compound	Sommerfeld coefficient (experimental) [mJ/(mol K²)]
CeNi2B2C (fit from 0.2 to 1 K)	28.02
CePdAl (zero field, 4f contribution, fit below Néel temperature with gapped spin-wave term)	249.9
CeS1.457 (I-43d, Th3P4 type, high-temperature value, from above the magnetic transition)	11.3
Ce2PdIn8 (P4/mmm, Ho2CoGa8 type, approximate, heavy-fermion state at low temperature)	1496
YS (uncertainty 0.001)	3
UGa3	54
CeAl3 (hexagonal)	1600
Cu3Pd (disordered)	3.08
VC (nearly stoichiometric, composition closest to 1:1)	3.14
TiS2 (powder)	0.81
ZrV2H1.3	13.8
TiC0.9	1.285
La1.83Sr0.17CuO4 (K2NiF4 type, unirradiated, slightly oxygen-deficient (O4-y), from entropy balance of normal and superconducting states)	5.6
CeNiGe3 (Cmmm, SmNiGe3 type)	40
UPt4Ir (F-43m, AuBe5 type, low-temperature C/T, below 2 K or extrapolated to 0 K)	45
Nb (bcc)	8.4
Nb0.15Ta0.85	5.99
UAl2Si2 (Pm-3m, AuCu3 type, partly disordered, fit at lowest temperatures only)	27.9
PrRu4Sb12 (filled skutterudite)	59
MoB	2.32
CeRuSn3 (Pm-3n, Pr3Rh4Sn13 type, approximate maximum of C/T, heavy fermion, 0.6 K)	1400
Pt0.5Ni0.5 (polycrystal, disordered fcc, disordered)	12.81
SrPt2Sb2 (polycrystal, arc-melted; structure differs from tetragonal CaBe2Ge2 type)	9.2
Sc0.756In0.244 (P63/mmc, DO19, total at zero field, including spin-fluctuation enhancement)	22.4
UCd11 (Pm-3m, BaHg11 type)	840
USnCo (P-62m, Fe2P type)	52.8
As	0.2
Pb (from superconducting magnetic measurements)	2.9
UGaIr (P-62m, Fe2P type)	41.1
V (Im-3m, bcc, normal state)	8.9
LiV2O4 (Fd-3m, spinel, approximate value, heavy-fermion state)	450.1
YbCo2Zn20	7889